DFT results

DFT-r2SCAN predicts that Nd4Si2O7Te2S (I41/amd) has a cell volume V of 2231 Å³ and a number of atoms in the cell of 128.
PET-OMat-S (machine-learned potential) gives Ba2SrCdTe4 (P2/m) a cell volume V (8 atoms) of 311.8 Å³ and a volume per atom of 38.97 Å³.
WC gives pyrite-type CoPS a cell volume V of 154.3 Å³ and a number of atoms in the cell of 12.
PBEsol+D3(BJ) gives Hg3SeTe2 (I-4m2) a cell volume V (Z = 2) of 378.6 Å³ and a volume per atom of 31.55 Å³.
r2SCAN+rVV10 predicts that Tl3InTe4 (I-42m) has a cell volume V of 526.6 Å³ and a number of atoms in the cell of 16.
MACE-MPA-0 (machine-learned potential) gives Ba2TiSnO6 (Amm2) a cell volume V (Z = 2) of 281.6 Å³ and a volume per atom of 14.08 Å³.
DFT-r2SCAN gives MoSbAs (C2/m) a cell volume V (12 atoms) of 235.9 Å³.
DFT-PBEsol predicts that Nb3Ni2 (I4/mmm) has a cell volume V of 147.7 Å³ and a number of formula units Z of 2.
DFT-r2SCAN predicts that BaZnTi2N4 (P-62c) has a cell volume V (16 atoms) of 269.6 Å³.
DFT-HSE06 predicts that YLiSTe (R-3m) has a cell volume V (hexagonal axes, Z = 6) of 596.7 Å³.
DFT-r2SCAN gives CaCuV2O7 (P2/c) a cell volume V (66 atoms) of 906.2 Å³ and a volume per atom of 13.73 Å³.
EAM (force field) gives NiCuAl (P3m1) (remark: doubtful: it relaxed to a cell whose proportions differ from the given one's by over 8%) a cell volume V of 39.30 Å³ and a number of atoms in the cell of 3.
DFT-r2SCAN predicts that KPbF2Br (Cmcm) has a cell volume V of 453.1 Å³, a number of atoms in the cell of 20 and a volume per atom of 22.66 Å³.
DFT (LDA) predicts that L12 ScIr3 (Pm-3m) has a cell volume V (Z = 1) of 57.77 Å³.
r2SCAN+rVV10 predicts that SnS2 (R-3m) has a cell volume V (hexagonal axes, 27 atoms) of 623.4 Å³.
MACE-MPA-0 (machine-learned potential) gives Li4SnGe3N4O4 (P1) a cell volume V of 190.9 Å³, a number of atoms in the cell of 16 and a volume per atom of 11.93 Å³.
DFT-PBE predicts that TaW6 (Fmmm) has a cell volume V of 459.6 Å³ and a number of formula units Z of 4.
MACE-MPA-0 (machine-learned potential) predicts that K2CrO4 (Cmcm) has a cell volume V (Z = 4) of 530.9 Å³.
r2SCAN+rVV10 gives Na2SrSbH (I4/mcm) a cell volume V of 477.4 Å³, a number of formula units Z of 4 and a volume per atom of 23.87 Å³.
DFT-PBE predicts that TiWO5 (I4mm) has a cell volume V of 248.8 Å³, a number of atoms in the cell of 14 and a volume per atom of 17.77 Å³.
revPBE+D3(BJ) predicts that AgBiSe2 (I41/amd) has a cell volume V (Z = 4) of 382.7 Å³.
DFT-HSE06 gives Mg2AsN3 (Cmc21) a cell volume V (24 atoms) of 285.8 Å³.
r2SCAN+rVV10 gives InSBr (P3m1) a cell volume V (3 atoms) of 78.30 Å³ and a volume per atom of 26.10 Å³.
DFT-r2SCAN gives LiLa2VO6 (P-1) a cell volume V (20 atoms) of 279.4 Å³.